DFT results

[DFT-PBE] V3Al3BiSb2 (C2) (remark: another spin order may be lower): total spin moment per formula unit = 1.56 μB